First-principles data

compound; space group; system; functional; remark; result
Fe3Rh2Ir3; Pmmm, orthorhombic; -; DFT-r2SCAN; -; net spin moment μS from a spin-orbit calculation 3.28 μB per formula unit
LiCrVO4; Imma, orthorhombic; -; DFT-HSE06; -; computed band gap Eg 2.47 eV
epsilon-VPO5; Cc, monoclinic; Si_P, 1 in 4; mTASK; -; "total magnetization of the cell 1 μ_B; max. atomic spin moment ms 0.138 μ_B"
Y3ScO6; R-3, rhombohedral; V_O, site 18f at 0.03 0.21 0.4; r2SCAN with HSE06 band edges; further charges may be stable; "zero-phonon line for hole capture in charge state +1 3.14 eV; average phonon energy for hole capture in charge state +1 49 meV"
D03 Fe3Co; Fm-3m; -; DFT-r2SCAN; -; "shortest Fe–Co bond length 2.46 Å; dNN(Fe–Fe) 2.46 Å"
tetragonal HfO2(001) covered by γ-Sr2GeSe4(100); -; -; r2SCAN+rVV10; -; "W_sep 0.557 J/m2; d_min (film–substrate) 2.45 Å; interfacial dipole -1.50 eV"
Sr4TiCoO8; Cmmm, orthorhombic; at 4 GPa; DFT-r2SCAN; doubtful: the cell may not be fully relaxed; computed band gap Eg 0.49 eV
Ti2NbPd8; C2/m, monoclinic; -; DFT-r2SCAN; -; "real part of the dielectric function at 633 nm 9.7; imaginary dielectric function ε2(633 nm) 30"